Formula	Symmetry	System	Method	Remark	Result	observed
SnBeCu₂Te₄	I4̄2m	-	r2SCAN+rVV10	-	density 5.97 g/cm³; energy above competing phases 24 meV/atom; cohesive energy 3.42 eV/atom; states at Fermi level 0.05 per eV per atom	-
amorphous Hf54Ti24Zr22 oxide	-	-	r2SCAN+rVV10	a learned potential made the glass	density 7.44 g/cm³	-
Zr₂₇BC₂₇	P3m1	nonmagnetic calculation	r2SCAN	-	density 6.51 g/cm³; cohesive energy 7.58 eV/atom; states at Fermi level 0.17 per eV per atom	-
Pb3ZrO5	P21/c	-	r2SCAN+rVV10	-	density 8.54 g/cm³; energy above competing phases 30 meV/atom; cohesive energy 5.37 eV/atom	-
AlCu₅Pd₄	P4/mmm	-	r2SCAN	-	density 9.83 g/cm³; energy above competing phases 30 meV/atom; cohesive energy 4.26 eV/atom; states at Fermi level 0.27 per eV per atom	-
Ga–In–Te glass (17 at.% Ga, 6 at.% In and 77 at.% Te)	-	-	r2SCAN+rVV10	a learned potential made the glass	density 5.595 g/cm³; Young's modulus 23.115 GPa; mean coordination 2.837; mean bond length 2.761 Å; formation energy -0.128 eV/atom	-
Al₄Au₃La₂Si	P4̄m2	-	r2SCAN	-	density 8.15 g/cm³	-
K2O	P42/mnm	-	PBEsol	-	density 2.052 g/cm³; mean distance to the nearest neighbour 2.635 Å; lattice constant a 6.054 Å; lattice constant c 4.159 Å; mean distance from the K site to its 3 nearest neighbours 2.644 Å	K2O (phase not stated): density 2.32 g/cm³ (293 K, cubic)
Sn₃Ga₂Ba	P6/mmm	-	r2SCAN	elastically unstable	density 6.19 g/cm³	-
CoMoSeO6	P21212	-	r2SCAN+U+rVV10	-	density 4.99 g/cm³	-
Ga3PSe3	C2221	-	r2SCAN+rVV10	-	density 4.89 g/cm³; energy above competing phases 3 meV/atom; cohesive energy 3.60 eV/atom	-
SnCu₂Mg₄Ge	P6̄m2	-	r2SCAN	-	density 4.636 g/cm³; mean distance to the nearest neighbour 2.714 Å; lattice constant a 4.420 Å; lattice constant c 8.800 Å; mean distance from the Cu site to its first shell of neighbours 2.760 Å	-
Mg2Au4SeS7	P1	-	HSE06	-	density 6.862 g/cm³; mean distance to the nearest neighbour 2.395 Å; lattice constant a 6.739 Å; lattice constant b 6.751 Å; lattice constant c 7.669 Å; mean distance from Se to its 2 nearest neighbours 2.469 Å	-
ZrSeS	P3m1	-	r2SCAN+rVV10	-	density 4.62 g/cm³; energy above competing phases 0 meV/atom; cohesive energy 5.60 eV/atom	-
SnNiAu₂	P4/mmm	-	PBEsol	-	density 13.96 g/cm³; mean distance to the nearest neighbour 2.677 Å; lattice constant a 3.516 Å; lattice constant c 5.496 Å; mean distance from the Ni site to its 10 nearest neighbours 2.795 Å	-
D019 Ti3Ga	P63/mmc	-	r2SCAN+rVV10	-	density 5.53 g/cm³; energy above competing phases -3 meV/atom; cohesive energy 4.80 eV/atom; states at Fermi level 0.60 per eV per atom	-
AgRh₂Ba₆	P3̄1m	-	r2SCAN+rVV10	-	density 4.83 g/cm³; energy above competing phases 30 meV/atom; cohesive energy 3.31 eV/atom; states at Fermi level 0.72 per eV per atom	-
Au₅La₃Si₂	Cm	-	r2SCAN	-	density 10.34 g/cm³; energy above competing phases 45 meV/atom; cohesive energy 4.65 eV/atom; states at Fermi level 0.45 per eV per atom	-
La₀.₇₄Ti₀.₂₆Ox glass	-	-	r2SCAN+rVV10	a learned potential made the glass	density 5.80 g/cm³	-
Ga₅Yb₃O₁₂ garnet	-	-	r2SCAN	-	density 7.77 g/cm³	-
Al₂SiO₅	P4₂/mnm	-	r2SCAN	-	density 2.47 g/cm³; energy above competing phases 232 meV/atom; cohesive energy 6.23 eV/atom	Al2SiO5 (andalusite, Pnnm): density 3145 kg/m³ (single crystal)
ScTe₃	Cmcm	-	vdW-DF3-opt2	-	density 6.39 g/cm³; energy above competing phases 53 meV/atom; states at Fermi level 0.31 per eV per atom	-
Sc₅Si₄	Cmce	-	r2SCAN	-	density 3.22 g/cm³; energy above competing phases 45 meV/atom; cohesive energy 5.11 eV/atom; states at Fermi level 0.41 per eV per atom	-
SbSe₂	Cm	-	r2SCAN+rVV10	-	density 5.55 g/cm³	-
Si-Al-Zr-O-N glass (cation ratio Si:Al:Zr = 53:25:22, N/(N+O) = 0.47)	-	-	r2SCAN+rVV10	a learned potential made the glass	density 3.521 g/cm³; Young's modulus 140.960 GPa; mean coordination of the cations 4.445; mean bond length 1.855 Å; formation energy -2.198 eV/atom	-
W₈MoTa	P1̄	-	r2SCAN	-	density 18.08 g/cm³; mean distance to the nearest neighbour 2.736 Å; lattice constant a 5.269 Å; lattice constant b 5.275 Å; lattice constant c 6.924 Å; mean distance from the Mo site to its 8 nearest neighbours 2.748 Å	-
Cu₃CoLa₄	Pm	-	r2SCAN+rVV10	-	density 7.04 g/cm³; energy above competing phases 47 meV/atom; cohesive energy 4.36 eV/atom; states at Fermi level 0.84 per eV per atom	-
glassy Zr–Cu (62 at.% Zr and 38 at.% Cu)	-	-	r2SCAN	a learned potential made the glass	density 7.13 g/cm³	-
Cu₂WScC	C2/m	-	r2SCAN	-	density 9.25 g/cm³; energy above competing phases 82 meV/atom; cohesive energy 5.70 eV/atom; states at Fermi level 0.37 per eV per atom	-
Ta2CuC	P63/mmc	-	PBEsol	-	density 13.42 g/cm³; energy above competing phases 207 meV/atom; states at Fermi level 0.55 per eV per atom	-
Be₄As₂S	P3m1	-	r2SCAN+rVV10	-	density 3.52 g/cm³; energy above competing phases 70 meV/atom; cohesive energy 3.95 eV/atom	-
YScTi	P63/mmc	-	r2SCAN	-	density 4.00 g/cm³; energy above competing phases 179 meV/atom; cohesive energy 4.10 eV/atom; states at Fermi level 0.94 per eV per atom	-